Simulation summary

compound	space group	case	method	remark	result
ZnMg3Ba4	Pmm2, no. 25	-	r²SCAN	-	field gradient Vzz (Zn) -5.61 ×10²¹ V/m²; field gradient's asymmetry (Zn) 0.25; quadrupole coupling size (Zn) 16.5 MHz; highest NQR line (Zn) 4.90 MHz
In3La	P63/mmc, no. 194	-	r²SCAN	-	bulk modulus 56 GPa
Co2Na7RbO6	C2/m, no. 12	-	r²SCAN+U	-	elastic constant (C11) 78.2 GPa; elastic constant (C12) 38.9 GPa; elastic constant (C13) 32.3 GPa; elastic constant (C22) 92.2 GPa; elastic constant (C23) 24.6 GPa; elastic constant (C33) 98.9 GPa
V6Pb2BaO18	C2, no. 5	-	GGA-PBEsol	-	lowest optical phonon at the zone centre (negative if imaginary) 31.42 cm⁻¹
CdI2-type silicon disulfide	-	at 4.5 GPa	MS1	-	theoretical band gap 1.64 eV
Np2ScNaO8	Cmmm, no. 65	-	r²SCAN	-	sizes of spin moments (with spin-orbit coupling, Np) 0.86 μB
Ag2SrGe2	I4/mmm, no. 139	-	r²SCAN + spin-orbit coupling	The undoped crystal's own electrons and holes change the coefficient by 10 μV/K or more up to 10²⁰ per cm³ at 300 K, up to 10²¹ at 600 K and up to 10²¹ at 900 K, and the second set's often at heavier doping and lower temperature too. Those values hang on the overlap, and on giving electrons and holes the same relaxation time. r2SCAN can close a real gap	undoped Seebeck coefficient (300 K) 2 μV/K; undoped Seebeck coefficient (600 K) 3 μV/K; undoped Seebeck coefficient (900 K) 5 μV/K
Cu2HgO4	I41/a	C on O's site	r²SCAN with HSE06 band edges	further charges may be stable	transition level above valence band (+2/+1) 0.71 eV; transition level below conduction band (+2/+1) 0.89 eV